{"formula": "tetragonal Ba2In7Zn", "sg": "P-4m2", "xc": "r2SCAN", "electric field gradient V_zz at Ba [×10²¹ V/m²]": 3.28, "Ba-site field-gradient asymmetry parameter": 0.49, "modulus of the barium nuclear quadrupole coupling e²Qq/h [MHz]": 18.7, "highest Ba NQR frequency [MHz]": 9.74, "electric field gradient V_zz at Zn [×10²¹ V/m²]": -3.56, "Zn-site field-gradient asymmetry parameter": 0.00}
{"formula": "monoclinic SSe3SnZr", "sg": "P21/m", "xc": "r2SCAN", "remark": "doubtful: it includes the strain energy of another functional's geometry", "heat of formation [eV per atom]": -1.00}
{"formula": "cubic AuGaMn2", "sg": "Fm-3m", "xc": "r2SCAN", "average volume per atom [A^3/atom]": 15.7}
{"formula": "trigonal Br6CeLi2", "sg": "P-31c", "xc": "r²SCAN+rVV10", "energy spacing of the two uppermost valence bands [eV]": 0.00}
{"formula": "tetragonal Ag2CdGeS4", "sg": "I-42m", "xc": "r2SCAN", "NN Ge–S separation [Å]": 2.24, "NN Ag–S separation [Å]": 2.54, "NN Cd–S separation [Å]": 2.57}
{"formula": "tetragonal CuO", "sg": "I4/m", "xc": "r2SCAN", "average frequency weighted by the Cu partial VDOS [cm^-1]": 209, "average frequency weighted by the O partial VDOS [cm^-1]": 428}
{"formula": "orthorhombic GaPdSrZn2", "sg": "Imm2", "xc": "r2SCAN", "electric field gradient V_zz at Sr [×10²¹ V/m²]": -1.47, "Sr-site field-gradient asymmetry parameter": 0.44, "modulus of the strontium nuclear quadrupole coupling e²Qq/h [MHz]": 10.8, "highest Sr NQR frequency [MHz]": 1.78, "electric field gradient V_zz at Pd [×10²¹ V/m²]": 6.56, "Pd-site field-gradient asymmetry parameter": 0.07}
{"formula": "keutschite (AgAsCu2S4)", "xc": "r2SCAN", "average on-site force constant of Ag [N/m]": 49, "average on-site force constant of Cu [N/m]": 59, "average on-site force constant of As [N/m]": 231, "average on-site force constant of S [N/m]": 130}
{"formula": "monoclinic FLa6N5", "sg": "C2/m", "xc": "r2SCAN", "remark": "metallic, and in good metals electrons carry most of the heat", "B/G": 1.86, "v_l [km/s]": 5.40, "transverse sound velocity [km/s]": 3.02, "average speed of sound [km/s]": 3.36, "T_Debye [K]": 379, "minimum lattice thermal conductivity κ_min [W/(m·K)]": 0.91}
{"formula": "zircon LuO4V", "xc": "derived from a search for surface states (r²SCAN)", "surface band gap as a percentage of the bulk gap at the semi-local level [%]": 88}
{"formula": "tetragonal BaGa", "sg": "I4/mmm", "case": "Sn-for-Ga substitution, 6.25% Sn doping", "xc": "PBEsol", "remark": "doubtful: the cells may differ in a second way, such as a distortion that only some of them made, so their differences needn't come from the stated change", "electronic DOS in a window of about ±0.4 eV centered on the Fermi energy [states/eV per atom]": 0.715}
{"formula": "CrRh3Ir2", "sg": "P21/m", "xc": "r2SCAN", "Cr 3d partial density of states at the Fermi level per eV per Cr atom": 0.90, "Rh 4d partial density of states at the Fermi level per eV per Rh atom": 0.84, "Ir 5d partial density of states at the Fermi level per eV per Ir atom": 0.90}